crystal  space group  system  functional  computed band gap [eV]
tetragonal ytterbium silver sulfide YbAgS2  I41/amd  -  r2SCAN  0.0
Hf5Os4Co  P4/mmm  -1.5% biaxial strain in the (001) plane  PBEsol+SOC  0.0